Simulation summary

When rhombohedral AgAl₇ in R-3m is calculated with r²SCAN, the resistivity times mean free path along worst axis is 9.48 ×10⁻¹⁶ Ω m².
When CaSnF₆(01-12) [R-3] with an Al(110) [Fm-3m] overlayer, fit 2 is calculated with r2SCAN+rVV10 (remark: this method failed a lab check: work of separation), the work of separation is 0.708 J/m².
When SrGa4Al2 in Immm is calculated with r²SCAN, the unscreened plasma energy of free electrons is 4.94 eV, the least unscreened plasma energy over polarisations is 2.61 eV, the lowest plasmon is 13.38 eV, the sunlight absorbed by an opaque piece is 39 %, the daylight through a 10 nm film is 12 % and the width of hyperbolic range is 0.15 eV.
When F at the O position in monoclinic lutetium orthoniobate in P2/c (4g site at (0.25, 0.07, 0.59)) is calculated with HSE (remark: further charges may be stable), the transition level above valence band (+1/0) is 3.88 eV and the transition level below conduction band (+1/0) is 1.09 eV.
We ran r²SCAN on monoclinic DyTiO₃Cl in C2/m and found that its electron mass (along b) is 2.2 m_e and its electron mass (at 3° from a) is 25 m_e.
We ran RPA@r2SCAN on tetragonal MgSn₃N₄ in I4/mmm and found that its formation energy is 0.2 eV/atom.
We ran r2SCAN+rVV10 on orthorhombic InAlSeS₂ in Cmc2₁ (300 K) and found that its frequency below which heat is carried (50%) is 38 cm-1 and its frequency below which heat is carried (90%) is 114 cm-1.
We ran r²SCAN on tetragonal MgNi₇As₂ in I4/mmm and found that its bulk modulus is 161 GPa.
When H in an interstitial position in orthorhombic Zn₃WN₄ in Pmn2₁ is calculated with HSE, the transition level above valence band (+1/-1) is 2.69 eV and the transition level below conduction band (+1/-1) is 1.16 eV.
We ran r²SCAN on tetragonal Sr₂Pd₃InAs₄ in P-4m2 and found that its permittivity at 633 nm (ε1) is 0.88 and its permittivity at 633 nm (ε2) is 10.
We ran r²SCAN on amorphous Sn58Zn42 oxide (remark: a learned potential made the glass) and found that its static dielectric constant is 15.811.
We ran DD-RSH-CAM on a Sb-on-In antisite defect in monoclinic InAl₂Sb₃ in Cc (remark: further charges may be stable) and found that its transition level below conduction band (+2/+1) is 1.14 eV, its transition level above valence band (+1/0) is 0.89 eV and its transition level below conduction band (+1/0) is 0.78 eV.
We ran r²SCAN on hexagonal radium oxide in P6₃/mmc and found that its transverse speed of sound in a polycrystal is 1.724 km/s and its elastic Debye temperature is 203.1 K.
We ran r²SCAN on BiAlO3 in C2/c and found that its r2SCAN gap without the coupling is 2.82 eV.
When orthorhombic CaPtGa₂Sn in Fmm2 is calculated with r²SCAN, the lattice constant c is 11.67 Å, the density is 7.700 g/cm³, the mean distance to the nearest neighbour is 2.696 Å and the mean distance from Pt to its 5 nearest neighbours is 2.544 Å.
We ran DD-PBE0 on trigonal Cd₅HgZn₂S₈ in P3m1 and found that its calculated smallest direct gap is 1.863 eV.
When HfVWSi6 in Fmm2 is calculated with GGA-PBEsol, the lowest optical phonon at the zone centre (negative if imaginary) is 108.8 cm⁻¹, the electron-phonon coupling constant λ is 0.304 and the electrons' mean free path at 300 K is 9.382 nm.
We ran r²SCAN on trigonal Ba₃InHf₂O₉ in P-3m1 (remark: metallic, and in good metals electrons carry most of the heat) and found that its bulk over shear modulus is 1.84, its longitudinal sound speed is 5.71 km/s, its transverse sound speed is 3.21 km/s, its mean sound speed is 3.57 km/s, its Debye temperature is 432 K and its minimum lattice thermal conductivity is 1.1 W/(m K).
We ran HSE on rhombohedral Zn₂CoWO₆ in R3 and found that its calculated least direct gap is 3.36 eV and its calculated band gap with spin-orbit coupling is 3.27 eV.
We ran r²SCAN on tetragonal Ta₂Co₂Zn in P4/mbm and found that its electrons per atom (filled shells, Ta 5d) is 4.3, its band centre from the Fermi level (filled shells, Ta 5d) is -2.78 eV, its electrons per atom (filled shells, Co 3d) is 7.9, its band centre from the Fermi level (filled shells, Co 3d) is -2.29 eV, its electrons per atom (filled shells, Zn 3d) is 9.9 and its band centre from the Fermi level (filled shells, Zn 3d) is -7.25 eV.
We ran r2SCAN+rVV10 with HSE06 band edges on Bi₂O₃(010) [P2₁/c] deposited on BeSe(110) [F-43m], fit 2 and found that its valence offset (film less substrate) is -0.977 eV and its conduction offset (film less substrate) is -1.25 eV.
When Fm-3m Rh(110) on I-43d Cu15Si4(110) is calculated with r2SCAN+rVV10, the work of separation is 4.56 J/m², the shortest distance across is 2.26 Å and the contact potential is 0.04 eV.
We ran r2SCAN with spin–orbit coupling on tetragonal CrPd₆Te in P4/mmm and found that its magnetic anisotropy constant is -0.71 MJ/m³ and its magnetic anisotropy energy is -0.56 meV per magnetic atom.
We ran r2SCAN+rVV10 on Sr2CuCl6 in P21/c (remark: without LO-TO splitting) and found that its highest zone-center phonon frequency is 304 cm-1.
When rhombohedral NiRh₃O₆ in R3 is calculated with r²SCAN, the calculated band gap is 0.0 eV.
When Y3Rh2Ag in P4/mmm (+1.5% biaxial strain in the (001) plane, other dimensions held) is calculated with HSE (remark: doubtful), the density of states within about 0.2 eV of the Fermi level is 0.732 states/eV per atom and the energy relative to the unstrained cell is 6.171 meV/atom.
We ran r2SCAN+rVV10 on orthorhombic ScInS₃ in Cmc2₁ and found that its field gradient Vzz (Sc) is -0.45 ×10²¹ V/m², its field gradient's asymmetry (Sc) is 0.96, its quadrupole coupling size (Sc) is 2.41 MHz, its highest NQR line (Sc) is 0.465 MHz, its field gradient Vzz (In) is 10.3 ×10²¹ V/m² and its field gradient's asymmetry (In) is 0.48.
We ran r2SCAN and r2SCAN+rVV10 on monoclinic ordered SnTe₀.₂₅S₀.₇₅ in Pm and found that its refractive indices for light polarised (at θ = 12° from z and φ = 0° from x) is 3.775, its refractive indices for light polarised (at θ = 78° from z and φ = 180° from x) is 3.856 and its refractive indices for light polarised (along b) is 4.073.
When a neutral vanadium-on-Ti antisite defect in rhombohedral Ta₃TiVC₅ in R3m (simulation box of 40 atoms) is calculated with r²SCAN, the density of states within about 0.4 eV of the Fermi level is 0.339 states/eV per atom.
We ran HSE on N at the O position in beta-gallium sesquioxide (4i site at (0.5, 0, 0.76)) and found that its zero phonon line (hole capture at charge -1) is 2.97 eV, its relaxation energy (hole capture at charge -1) is 1.08 eV, its mean phonon energy (hole capture at charge -1) is 59 meV, its lower bound on the Huang Rhys factor (hole capture at charge -1) is 18.3, its classical barrier to nonradiative capture (hole capture at charge -1) is 0.84 eV and its emission peak if radiative (hole capture at charge -1) is 1.90 eV.
We ran RS-DDH on monoclinic C₆H₆BFO₂ in P2₁/c ((010)-plane biaxial strain: +1%) and found that its calculated band gap is 6.6 eV.
When HfZrAl3 in Cc (2 + 2 superlattice) is calculated with GGA-PBEsol, the volume is 18 Å³/atom.